Calculated properties

Compound	Space group	Method	States at the Fermi level [per eV per atom]
T-phase Mg3Mn2Al18	-	DFT (r2SCAN)	0.37
Ba4BiP	P4/mmm	r2SCAN+rVV10	0.49
WIrZn	P4/nmm	DFT (r2SCAN)	0.31
VMnNi6	P4/mmm	DFT (r2SCAN)	0.61
CeTcPH	P4/nmm	DFT (r2SCAN)	0.69
Sr2AgGa3Ge4	P-4m2	DFT (r2SCAN)	0.29
MgPd14In	P4/mmm	DFT (r2SCAN)	1.15
Cm4NiRh3	Pmm2	DFT (r2SCAN)	0.43
Mg5AgZn4	P4/mmm	DFT (r2SCAN)	0.28
Sc2ZnSb	Amm2	DFT (r2SCAN)	0.67
Sc6MoBi2	P-62m	DFT (r2SCAN)	0.37
ScHfSi2	Amm2	DFT (r2SCAN)	0.37
LaScIn	P4/nmm	DFT (r2SCAN)	0.46
Y2Sc2CSb2	I4/mmm	DFT (r2SCAN)	0.56
Y2Ni3PtIn2	P3m1	DFT (r2SCAN)	0.67
SrPdRuO6	P312	DFT (r2SCAN)	0.32